Simulation summary

hybrid DFT (HSE06) gives the point defect $\mathrm{v_{Mg}}$ in wolframite-type WMgO$_4$ (P2/c) (remark: further charges may be stable) a (2+/3+) defect level above the top of the valence band of 0.71 eV, a (2+/3+) defect level below the bottom of the conduction band of 4.14 eV, a (2-/2+) defect level above the top of the valence band of 1.33 eV and a (2-/2+) defect level below the bottom of the conduction band of 3.51 eV.

GFN1-xTB (tight binding) predicts that ordered InAs$_{0.75}$Sb$_{0.25}$ (R3m) (-0.5% (0001) biaxial strain) (remark: without LO-TO splitting) has a highest-frequency Γ mode without LO–TO splitting of 229 cm^-1.

DFT (r2SCAN) gives FeSn2 (I4/mcm) a zz component of the Fe electric-field-gradient tensor in its principal axis system of -0.73 ×10²¹ V/m², an iron electric field gradient (EFG) asymmetry parameter of 0.00, a zz component of the Sn electric-field-gradient tensor in its principal axis system of -10.8 ×10²¹ V/m² and a tin electric field gradient (EFG) asymmetry parameter of 0.37.

r2SCAN shifted to the HSE06 gap predicts that CdSeF$_6$ (R-3) has a refractive index extrapolated to infinite wavelength of 1.71, a high-frequency dielectric constant of 2.93, an index of refraction n for 589 nm light of 1.75, a long-wavelength birefringence of 0.016, a birefringence at 589 nm of 0.017 and an Abbe number of 27.

r2SCAN+U gives CuSrAs$_2$O$_7$ (P2$_1$/c) a net magnetization of 0.00 μB/atom.

DFT (r2SCAN) predicts that Al$_3$Np (Pm-3m) has a transport spin polarisation P$_t$ (negative for minority spin) of 0.00 %, a smallest unscreened plasma frequency for any polarisation direction of 3.63 eV, a maximum plasma frequency over all directions of 3.63 eV, a ρλ product of 17.7 10⁻¹⁶ Ω m², a ρλ along the best axis of 17.7 10⁻¹⁶ Ω m² and a resistivity × electron MFP, worst axis of 17.7 10⁻¹⁶ Ω m².

DFT (r2SCAN) predicts that Heusler Co2HfSn (Fm-3m) has a calculated bandgap energy of 0.00 eV.

r2SCAN with HSE06 band edges gives the point defect $\mathrm{v_{As}}$ in zircon-type ScAsO$_4$ (at the chemical potential limit most favorable to the defect) a formation energy at the VBM for charge state +2 of 1.91 eV, a formation energy at the VBM for charge state +1 of 3.91 eV, a formation energy at the VBM for charge state 0 of 6.53 eV, a formation energy at the VBM for charge state -1 of 9.45 eV and a formation energy at the VBM for charge state -5 of 22.54 eV.

r2SCAN+rVV10 gives C$_3$H$_7$N$_9$O (P2$_1$/c) an E above hull of 257 meV per atom, an E$_{coh}$ of 4.34 eV per atom and a density ρ of 1.70 g/cc.

optB86b-vdW gives inverse spinel Fe$_2$NiO$_4$ (Imma) a bulk elastic modulus of 182 GPa. In experiments on Fe2NiO4 (Fd-3m), the bulk modulus is 198.2 GPa.

DFT (r2SCAN) predicts that the point defect $\mathrm{Ne_{i}}$ in Zn$_3$Mo$_3$N (Fd-3m) has a binding energy of a single interstitial Ne atom of -6.67 eV, a relaxation volume Ω$_{rel}$ of an interstitial neon atom of 18.6 Å^3 and a change in total cell magnetisation on addition of one neon atom of 0.00 μ_B.

r2SCAN+rVV10 predicts that GdRhTe (F-43m) has a bulk elastic modulus of 108 GPa.

r2SCAN+U gives Pb2ZnNpO6 (P21/c) a zz component of the Pb electric-field-gradient tensor in its principal axis system of -10.4 ×10²¹ V/m², a lead electric field gradient (EFG) asymmetry parameter of 0.07, a zz component of the Zn electric-field-gradient tensor in its principal axis system of -1.72 ×10²¹ V/m², a zinc electric field gradient (EFG) asymmetry parameter of 0.98, a magnitude of C$_Q$(Zn) of 5.08 MHz and a frequency of the uppermost Zn NQR line of 1.35 MHz.

DFT (r2SCAN) gives Y$_4$C$_2$As (Cmcm) an electron count per formula unit in the interstitial region of 0.11.

PBEsol+DMFT gives the point defect $\mathrm{v_{O}}^{×}$ (site 1 of 3) in WMnSr$_2$O$_6$ (P2$_1$/c) (supercell of 40 atoms) (remark: not the ground state) a largest local d moment surviving at long times in the paramagnet of 4.772 μ_B and a highest instantaneous on-site magnetic moment of the d electrons of 4.796 μ_B.

r2SCAN+rVV10 gives AuAg$_2$SbSe$_4$ (I-4) a calculated E$_{gap}$ with SO coupling of 0.00 eV.

DFT (r2SCAN) gives MnZn$_2$CuSe$_4$ (I-42m) a zz component of the Se electric-field-gradient tensor in its principal axis system of -2.34 ×10²¹ V/m² and a selenium electric field gradient (EFG) asymmetry parameter of 0.70.

r2SCAN with spin–orbit coupling gives holes in ruarsite (RuAsS) (remark: The undoped crystal's own electrons and holes change the coefficient by 10 μV/K or more up to 10¹⁹ per cm³ at 900 K, and the second set's often at heavier doping and lower temperature too. Those values hang on the gap, and on giving electrons and holes the same relaxation time. r2SCAN usually makes a gap too narrow. HSE06 gives these bands a gap of 1.51 eV) a Seebeck coefficient S at T = 300 K and doping concentration 1e+18 cm⁻³ of 674 μV/K, a Seebeck coefficient S at T = 300 K and doping concentration 1e+19 cm⁻³ of 477 μV/K, a Seebeck coefficient S at T = 300 K and doping concentration 1e+20 cm⁻³ of 288 μV/K and a Seebeck coefficient S at T = 300 K and doping concentration 1e+21 cm⁻³ of 128 μV/K.

DFT (r2SCAN) predicts that PtCaBa (100) (P4/nmm) (11.8 Å thin film) has a surface energy per unit area of 0.45 J/m2.

r2SCAN+DMFT at 600 K with a fixed double counting gives Ti$_4$Hf$_3$Li$_5$Te$_{14}$ (P-3m1) (double counting: fixed, bands: r2scan, kelvin: 600) a minimum of the magnetic-ion character at the VBM and at the CBM (DMFT, 0 if gapless or if the gap is set by a wide band) of 0.00 %.

DFT (LDA) gives Ga$_3$InSb$_2$As$_2$ (P3m1) ([1-100] axis strained uniaxially by +3.6%) a calculated bandgap energy of 0.00 eV.

r2SCAN+rVV10 predicts that Y5Sb4Te (Immm) has a T$_{vis}$ of a 10 nm film of 36 %, an energy width ΔE of the hyperbolic window of 0.00 eV and an average interband dielectric loss factor ε″ over the 800–2500 nm band of 3.1.

DFT (r2SCAN) gives Ca$_3$PbC$_4$O$_{12}$ (R32) an occupation n_2p per O atom of 4.9 and a DOS-weighted average of E − E$_{VBM}$ over occupied O 2p states of -3.23 eV.

r2SCAN+rVV10 gives K$_6$HBr$_3$Cl$_2$ (C2/m) a ΔE$_f$ of -1.79 eV per atom.

r2SCAN with spin–orbit coupling predicts that HfAg$_4$Te$_4$ (I-42m) has an intrinsic S at T = 900 K (DOS scattering model) of 290 μV/K.

DFT (r2SCAN) predicts that CuRbCl$_3$ (C2/c) has an elastic constant C$_{44}$ of 3.1 GPa, an elastic constant C$_{55}$ of 6.9 GPa, an elastic constant C$_{66}$ of 9.2 GPa, an elastic constant C$_{15}$ of -0.4 GPa, an elastic constant C$_{25}$ of 1.5 GPa and an elastic constant C$_{35}$ of 4.8 GPa.

r2SCAN with spin–orbit coupling predicts that ZrCl (R-3m) (remark: The undoped crystal's own electrons and holes change the coefficient by 10 μV/K or more up to 10²⁰ per cm³ at 300 K, up to 10²⁰ at 600 K and up to 10²¹ at 900 K, and the second set's often at heavier doping and lower temperature too. Those values, of which some even have their sign reversed, hang on the overlap, and on giving electrons and holes the same relaxation time. r2SCAN can close a real gap. HSE06 gives these bands no gap) has an intrinsic S at T = 300 K (DOS scattering model) of 78 μV/K, an intrinsic S at T = 600 K (DOS scattering model) of 77 μV/K and an intrinsic S at T = 900 K (DOS scattering model) of 69 μV/K.

HSE06 with spin–orbit coupling gives electrons in cubic SrCsCl$_3$ a Seebeck coefficient S at T = 900 K and doping concentration 1e+18 cm⁻³ of -524 μV/K, a Seebeck coefficient S at T = 900 K and doping concentration 1e+19 cm⁻³ of -328 μV/K and a Seebeck coefficient S at T = 900 K and doping concentration 1e+20 cm⁻³ of -148 μV/K.

r2SCAN with HSE06 band edges gives the point defect $\mathrm{Li_{Sr}}$ in Sr$_2$Sc$_2$B$_4$O$_{11}$ (P-1) (remark: further charges may be stable) a (-/0) defect level above the top of the valence band of 1.57 eV and a (-/0) defect level below the bottom of the conduction band of 4.89 eV.

hybrid DFT (HSE06) predicts that Na2CeO3 (C2/c) has a ΔE$_f$ of -2.48 eV per atom.

DFT (r2SCAN) gives Te$_2$O$_5$ (P2$_1$) an elastic constant C$_{46}$ of -13.3 GPa.

DFT (r2SCAN) predicts that IrP$_2$ (P2$_1$/c) (absolute temperature 300 K) has a κ$_L$,a of 50 W/m-K, a κ$_L$ along b of 55 W/m-K and a κ$_L$,c of 56 W/m-K.